DFT results

Task: estimate the DFT-LDA result for Mg2CdZnS2O2 [#6].
Answer: unit-cell volume 131.9 Å³ and number of formula units Z 1

Q: What does LAK give for vacancy-ordered double perovskite cesium hexabromotellurate?
A: The unit-cell volume (36 atoms) is 1339 Å³.

Task: estimate the DFT (r2SCAN) result for NiGa4Al [#140].
Answer: unit-cell volume (24 atoms) 373.0 Å³

Task: estimate the DFT (PBEsol) result for LaNi4Al3 [#166].
Answer: unit-cell volume (hexagonal axes, 24 atoms) 355.2 Å³ and volume per atom 14.80 Å³

Q: What does DFT (PBEsol) give for MnPd2Pt9 [P4/mmm]?
A: The unit-cell volume (Z = 1) is 177.0 Å³ and the volume per atom is 14.75 Å³.

Q: What does PET-OMat-S (machine-learned potential) give for SnSiGe2 [#25]?
A: The unit-cell volume (4 atoms) is 103.5 Å³ and the volume per atom is 25.88 Å³.

Q: What does MACE-MPA-0 (machine-learned potential) give for rutile-type zirconium oxide?
A: The unit-cell volume is 79.98 Å³ and the number of formula units Z is 2.

Q: What does DFT (r2SCAN) give for Pb3MgO [#221]?
A: The unit-cell volume (5 atoms) is 125.3 Å³.

Task: estimate the MACE-MPA-0 (machine-learned potential) result for TiVO4 [Cmmm].
Answer: unit-cell volume 127.0 Å³, number of formula units Z 2 and volume per atom 10.58 Å³

Q: What does PBE+D3(BJ) give for Cd2TeSe [#115]?
A: The unit-cell volume is 127.9 Å³ and the number of formula units Z is 1.

Task: estimate the DFT (r2SCAN) result for Sn5Sb6 [R-3m].
Answer: unit-cell volume (hexagonal axes) 976.8 Å³ and number of atoms in the cell 33

Q: What does r2SCAN+rVV10 give for Cs2KAlAs2 [#49]?
A: The unit-cell volume is 404.3 Å³ and the number of atoms in the cell is 12.

Q: What does MS2 give for wurtzite gallium(III) arsenide?
A: The unit-cell volume (4 atoms) is 91.90 Å³.

Task: estimate the DFT-LDA result for Pb4TeSe3 [Pm-3m].
Answer: unit-cell volume 235.7 Å³, number of formula units Z 1 and volume per atom 29.46 Å³

Task: estimate the revPBE result for Cd2HgTe3 [#119].
Answer: unit-cell volume (12 atoms) 452.2 Å³ and volume per atom 37.69 Å³

Q: What does DFT (r2SCAN) give for La2SnS5 [Pbam]?
A: The unit-cell volume (16 atoms) is 364.5 Å³ and the volume per atom is 22.78 Å³.